Simulation summary

With r2SCAN+rVV10, we obtain for hexagonal CaHg2F6 (#189) a volume of the conventional unit cell (Z = 1) of 111.1 Å³.
Calculations on Cd5ZnS4Te2 (P3m1) with vdW-DF3-opt1 yield a volume of the conventional unit cell of 321.9 Å³, a number of formula units Z of 1 and a volume per atom of 26.82 Å³.
Calculations on rhombohedral Nb3ReS8 (#160) with DFT (LDA) yield a volume of the conventional unit cell (hexagonal axes, 36 atoms) of 629.9 Å³.
With DFT (r2SCAN), we obtain for monoclinic Sr4Mg3Rh2 (#12) a volume of the conventional unit cell of 549.5 Å³ and a number of formula units Z of 2.
With PET-OMAD-S (machine-learned potential), we obtain for orthorhombic Sc4InN5 (#71) a volume of the conventional unit cell of 228.6 Å³ and a number of formula units Z of 2.
Calculations on tetragonal TiTaO4 (#115) with SevenNet-l3i5 (machine-learned potential) yield a volume of the conventional unit cell of 62.73 Å³ and a number of formula units Z of 1.
Calculations on orthorhombic Ag3Cl4F2 (#44) with rev-vdW-DF2 yield a volume of the conventional unit cell (Z = 2) of 389.9 Å³.
With r2SCAN+U, we obtain for triclinic Na2FeO3 (#1) a volume of the conventional unit cell of 198.5 Å³ and a number of formula units Z of 3.
With PBE+U, we obtain for tetragonal RbK2MnF7 (#127) a volume of the conventional unit cell of 372.5 Å³ and a number of formula units Z of 2.
With DFT-PBEsol, we obtain for Ir2TlPb2 (P-3m1) a volume of the conventional unit cell (5 atoms) of 106.9 Å³.
Calculations on Mg3SnGe2Si2N8 (P1) with DFT-PBE yield a volume of the conventional unit cell (16 atoms) of 194.7 Å³.
With r2SCAN+rVV10, we obtain for zincblende MgSe (#216) a volume of the conventional unit cell of 207.8 Å³ and a number of atoms in the cell of 8.
Calculations on monoclinic Ca6SeTe5 (#12) with hybrid DFT (HSE06) yield a volume of the conventional unit cell of 754.8 Å³, a number of formula units Z of 2 and a volume per atom of 31.45 Å³.
Calculations on BaSr3Sn2S8 (C2) with DFT (r2SCAN) yield a volume of the conventional unit cell of 802.1 Å³, a number of atoms in the cell of 28 and a volume per atom of 28.65 Å³.
With MACE-MPA-0 (machine-learned potential), we obtain for zincblende Si0.5Ge0.5 a volume of the conventional unit cell (8 atoms) of 173.6 Å³ and a volume per atom of 21.70 Å³.
With PET-OMat-S (machine-learned potential), we obtain for monoclinic Sr2Au2InGa5 (#5) a volume of the conventional unit cell of 457.6 Å³ and a number of formula units Z of 2.
With PBE+D3(BJ), we obtain for hexagonal WSTe (#186) a volume of the conventional unit cell of 121.8 Å³, a number of atoms in the cell of 6 and a volume per atom of 20.31 Å³.
Calculations on tetragonal FrCa2Ta3O10 (#123) with DFT (r2SCAN) yield a volume of the conventional unit cell of 236.6 Å³ and a number of formula units Z of 1.
With hybrid DFT (HSE06), we obtain for hexagonal Ca2Ag6AlGa3 (#187) a volume of the conventional unit cell (12 atoms) of 242.3 Å³ and a volume per atom of 20.19 Å³.
Calculations on CsRbNbVN4 (F-43m) with DFT (r2SCAN) yield a volume of the conventional unit cell of 631.4 Å³ and a number of formula units Z of 4.
With r2SCAN+D3(BJ)+SOC, we obtain for orthorhombic TaPd5 (#65) a volume of the conventional unit cell (Z = 2) of 178.9 Å³.
With r2SCAN+rVV10, we obtain for rhombohedral La7Mo7O30 (#148) a volume of the conventional unit cell (hexagonal axes, 132 atoms) of 1705 Å³ and a volume per atom of 12.92 Å³.
Calculations on rhombohedral ZnMnSe2 (#160) with PW91 yield a volume of the conventional unit cell (hexagonal axes, Z = 3) of 295.9 Å³.
Calculations on CdZn4S5 (R3m) with DFT (r2SCAN) yield a volume of the conventional unit cell (hexagonal axes, 30 atoms) of 619.4 Å³ and a volume per atom of 20.65 Å³.